DFT results

Zn2GeSiN4 in Pm / SG4 / volume of the conventional unit cell (8 atoms): 87.52 Å³
cesium hexafluorogermanate in Fm-3m / HSE06 hybrid DFT / volume of the conventional unit cell (36 atoms): 760.7 Å³ / volume per atom: 21.13 Å³
Ca2Pd3In in R-3m / MS-B86bl / volume of the conventional unit cell (hexagonal axes): 369.2 Å³ / number of formula units Z: 3
C7H9NO2S in P1 / SevenNet-0+D3(BJ) (machine-learned potential) / volume of the conventional unit cell: 367.1 Å³ / number of atoms in the cell: 40
GaSn in I-4m2 / PET-OMat-S (machine-learned potential) / volume of the conventional unit cell: 95.49 Å³ / number of atoms in the cell: 4
La6Ag2Zn in P-3m1 / r2SCAN+rVV10 / volume of the conventional unit cell (Z = 1): 268.1 Å³
MnPd3 in P4/mmm / r2SCAN meta-GGA / volume of the conventional unit cell: 59.12 Å³ / number of atoms in the cell: 4
Ni2MoSe5 in P3m1 / r2SCAN+rVV10 / volume of the conventional unit cell (Z = 8): 1217 Å³
KZnP in P63/mmc / PET-OMAD-S (machine-learned potential) / volume of the conventional unit cell (Z = 2): 142.4 Å³
Ga2SnGeS6 in Fdd2 / LAK / volume of the conventional unit cell: 4050 Å³ / number of atoms in the cell: 160 / volume per atom: 25.31 Å³
Nd3IrSi2 in Pnma / r2SCAN meta-GGA / volume of the conventional unit cell: 593.5 Å³ / number of atoms in the cell: 24 / volume per atom: 24.73 Å³
hcp iron / EAM (force field) / volume of the conventional unit cell: 24.65 Å³ / number of atoms in the cell: 2
Al2Te5 in P-1 / rVV10 (remark: doubtful: it relaxed to a cell whose proportions differ from the given one's by over 8%) / volume of the conventional unit cell (7 atoms): 232.6 Å³ / volume per atom: 33.23 Å³
calcite-type aluminum orthoborate in R-3c / r2SCAN meta-GGA / volume of the conventional unit cell (hexagonal axes): 237.1 Å³ / number of atoms in the cell: 30
SnSi3 in Pmmn / r2SCAN meta-GGA / volume of the conventional unit cell: 187.0 Å³ / number of formula units Z: 2 / volume per atom: 23.37 Å³
epsilon-tungsten semicarbide / DFT (PBEsol) / volume of the conventional unit cell: 111.0 Å³ / number of atoms in the cell: 9 / volume per atom: 12.33 Å³
α-germanium(IV) nitride / HSE06 hybrid DFT / volume of the conventional unit cell: 346.4 Å³ / number of atoms in the cell: 28
BaAgPb6 in P4/mmm / PET-OMAD-S (machine-learned potential) / volume of the conventional unit cell: 259.7 Å³ / number of formula units Z: 1
TiHf2NbO8 in Cmmm / r2SCAN meta-GGA / volume of the conventional unit cell: 287.3 Å³ / number of atoms in the cell: 24
RbAlP in C2/m / DFT (PBEsol) / volume of the conventional unit cell (Z = 4): 302.4 Å³
Y3ScSb4 in Cmmm / r2SCAN+rVV10 / volume of the conventional unit cell (Z = 2): 455.5 Å³
Mg4AlSn in P4/mmm / rMS-RPBEl / volume of the conventional unit cell: 154.8 Å³ / number of formula units Z: 1
Na2SrSe2 in P-3m1 / r2SCAN meta-GGA / volume of the conventional unit cell (Z = 1): 138.4 Å³ / volume per atom: 27.69 Å³
TlMnO(OH)3 in P1 / r2SCAN+U+rVV10 / volume of the conventional unit cell: 194.2 Å³ / number of formula units Z: 2